Simulation summary

Ni3VSe4 (P-42m, No. 111); SG4; unit cell volume: 144.7 Å³; number of atoms in the cell: 8
SnPt3Sc2 (P-3m1, No. 164); SevenNet-l3i5 (machine-learned potential); unit cell volume (Z = 2): 218.8 Å³
PdLiNaF6 (P312, No. 149); DFT (r2SCAN); unit cell volume: 111.9 Å³; number of atoms in the cell: 9
clausthalite (PbSe); DFT (PBE); unit cell volume: 240.4 Å³; number of atoms in the cell: 8; volume per atom: 30.05 Å³